First-principles data

| formula | symmetry | theory | result |
|---|---|---|---|
| monoclinic CaGa₂Br₄ | C2/m, No. 12 | r²SCAN+rVV10 | electron mass (at 3° from a) 0.24 m_e; electron mass (along b) 1.9 m_e; electron mass (at 3° from the normal to the ab plane) 11 m_e |
| monoclinic InSbS | C2/m, No. 12 | r²SCAN+rVV10 | electron mass (at 5° from the normal to the ab plane) 0.18 m_e; electron mass (along b) 0.20 m_e; electron mass (at 5° from a) 0.29 m_e |